We ran HSE06 on lanthanum oxyselenide (La₂O₂Se) (space group P3̄m1, trigonal) and found that its calculated band gap is 3.38 eV. When SnAg₂Mg (space group P4/mmm, tetragonal) is calculated with rev-vdW-DF2 (remark: doubtful: it includes the strain energy of another functional's geometry), the energy of formation is -0.06 eV per atom. When C_O–Cl_O in monoclinic zirconia (space group P2₁/c, monoclinic) is calculated with r2SCAN (remark: a level of C_O–Cl_O may be missing), the metastable transition level above valence band (+6/+5) is 1.32 eV, the metastable transition level above valence band (+5/+4) is 1.62 eV, the metastable transition level above valence band (+3/+2) is 1.97 eV, the metastable transition level above valence band (+2/+1) is 2.29 eV, the metastable transition level above valence band (+1/0) is 2.11 eV and the metastable transition level above valence band (0/-1) is 2.06 eV. We ran PBEsol on Zr8Pd (space group I4/mmm) and found that its bulk modulus is 105 GPa. We ran r2SCAN with HSE06 band edges on P_N in lithium cyanamide (Li₂CN₂) (space group I4/mmm, tetragonal) (at the allowed chemical potentials that minimize its formation energy) and found that its formation energy with Fermi level in mid gap is 2.21 eV. We ran G0W0+BSE on titanium orthosilicate (TiSiO₄) (space group I4̄, tetragonal) and found that its binding energy of the lowest direct exciton is 2.297 eV, its energy of the lowest bright exciton is 5.836 eV and its refractive index at 589 nm with excitons is 1.606. When delta-Ni₃Nb (ε_[010] = +2%, uniaxial) is calculated with PET-OMAD-S (machine-learned potential), the energy relative to the unstrained cell is 3.739 meV/atom and the uniaxial stress, positive in tension is 4.959 GPa. When hexagonal Ti (101̄0)/cubic AlP (110), coincidence cell 3 is calculated with r2SCAN+rVV10, the shortest distance across is 2.41 Å and the interface dipole is -0.633 eV. When F_Te in Al₂Cu₂Te₃Se (space group C2, monoclinic) (2a site at (0, 0.74, 0)) is calculated with r2SCAN+rVV10 with HSE06 band edges, the transition level above valence band (+1/-1) is 1.16 eV and the transition level below conduction band (+1/-1) is 0.89 eV. We ran r2SCAN+rVV10 on UO2Br (space group Cmcm) and found that its distance to the next valence band of its spin is 0.04 eV. When Pd5CuAu6 (space group Cmmm) is calculated with r2SCAN, the colour CIELAB (L*) is 82, the colour CIELAB (a*) is 1, the colour CIELAB (b*) is 8 and the colour CIELAB (C*) is 8. When TaHgS₂ (space group R3̄m, rhombohedral) is calculated with r2SCAN+rVV10, the quadrupole coupling size (S) is 0.218 MHz and the highest NQR line (S) is 0.109 MHz. When PdS2O7 (space group P21/c) is calculated with r2SCAN, the elastic constant (C11) is 54.3 GPa, the elastic constant (C12) is 23.4 GPa, the elastic constant (C13) is 9.3 GPa, the elastic constant (C22) is 57.5 GPa, the elastic constant (C23) is 17.3 GPa and the elastic constant (C33) is 62.7 GPa. When AuNiTe₄ (space group P2/m, monoclinic) is calculated with MACE-MPA-0 (machine-learned potential), the volume is 26.6 Å³ per atom. When SnSi₂S₆ (space group C2/c, monoclinic) (T = 600 K) is calculated with r2SCAN, the cubic forces at classical thermal displacements percent of harmonic is 23, the four phonon percent of heat carrying phonons scattering is 23 and the tunnelling percent of conductivity is 16. When tetragonal TiAlN₂ (001) [rock salt (100)]/rhombohedral AgScO₂ (011̄2) is calculated with r2SCAN+rVV10, the shortest distance across is 1.81 Å and the interface dipole is -1.69 eV. We ran r2SCAN on ZnPtPdZr (space group F4̄3m, cubic) and found that its plasma frequency is 5.19 eV, its rms Fermi velocity is 5.57 ×10⁵ m/s and its resistivity times mean free path is 10.6 ×10⁻¹⁶ Ω m². We ran r2SCAN + SOC on holes in β-cadmium oxalate and found that its Seebeck coefficient at 300 K (doping 1e+18 per cm³) is 730 μV/K, its Seebeck coefficient at 300 K (doping 1e+19 per cm³) is 531 μV/K, its Seebeck coefficient at 300 K (doping 1e+20 per cm³) is 334 μV/K and its Seebeck coefficient at 300 K (doping 1e+21 per cm³) is 141 μV/K. Experimentally, Ba5Si8O21 (C2/c) has a density of 3.93 g/cm³ (Eu-doped). When Ba₅Si₈O₂₁ (space group C2/c, monoclinic) is calculated with PBE0, the calculated least direct gap is 7.03 eV, the calculated band gap with spin-orbit coupling is 7.03 eV, the density is 3.85 g/cm³ and the energy above competing phases is 4 meV/atom. We ran HSE06 on C on As's site next to interstitial H in zinc-blende GaAs (space group F-43m) and found that its net spin moment (charge 0) is 0 μB. We ran HSE06 + SOC on holes in barium indate (Ba₂In₂O₅) (space group P4/mmm, tetragonal) and found that its highest power factor over relaxation time (300 K) is 14 ×10¹⁰ W/(m K² s), its highest power factor over relaxation time (600 K) is 30 ×10¹⁰ W/(m K² s) and its highest power factor over relaxation time (900 K) is 48 ×10¹⁰ W/(m K² s). We ran MACE-MPA-0 (machine-learned potential) on ZnSr₃O₄ (space group Cmmm, orthorhombic) and found that its lowest optical phonon at the zone centre (negative if imaginary) is -91.67 cm⁻¹. When SnPdLa₂ (space group P4/mmm, tetragonal) is calculated with PET-OMAD-S (machine-learned potential), the volume is 26.1 Å³ per atom. When NaLaSe₂O₈ (space group P1̄, triclinic) is calculated with HSE06, the calculated least direct gap is 5.94 eV and the calculated band gap with spin-orbit coupling is 5.86 eV. When WGe2 (space group I4/mmm) (at 300 K) is calculated with r2SCAN, the frequency below which heat is carried (50%) is 113 cm-1 and the frequency below which heat is carried (90%) is 193 cm-1. We ran r2SCAN on Al₂InMg₅ (space group I4/mcm, tetragonal) and found that its volume is 21.8 Å³ per atom. We ran r2SCAN+U on Ta₂Mn₄O₉ (space group P3̄c1, trigonal) and found that its net moment is 0.00 μB per atom. We ran r2SCAN on Sn₂AgCuSc₂ (space group P3m1, trigonal) and found that its interband ε2 (0.5 eV) is 3.0, its interband ε2 (0.75 eV) is 15, its interband ε2 (1 eV) is 20, its interband ε2 (1.25 eV) is 16, its interband ε2 (1.5 eV) is 21 and its interband ε2 (2 eV) is 28. When Al₃AuSr₃Ge₂ (space group P6̄2m, hexagonal) is calculated with r2SCAN, the resistivity times mean free path along worst axis is 54.4 ×10⁻¹⁶ Ω m². We ran r2SCAN+rVV10 shifted to the HSE06 gap on PuInNa₂Br₈ (space group P2/m, monoclinic) and found that its refractive index at long wavelengths is 1.81, its electronic permittivity is 3.28, its refractive index at 589 nm is 1.85, its birefringence at long wavelengths is 0.072, its birefringence at 589 nm is 0.081 and its Abbe number is 29. We ran r2SCAN on Al₁₃Au₉Ca₄ (space group P6̄m2, hexagonal) and found that its states at the Fermi level per eV per atom of its element (Ca 3d) is 0.36, its states at the Fermi level per eV per atom of its element (Au 5d) is 0.079 and its states at the Fermi level per eV per atom of its element (Al 3p) is 0.36. We ran r2SCAN on MgZr2Rh2 (space group P4/mbm) and found that its volume is 18.7 Å³ per atom.